First-principles data

* rock-salt GaSb: PET-OMat-S (machine-learned potential) ΔE relative to the ZB phase 213.2 meV/atom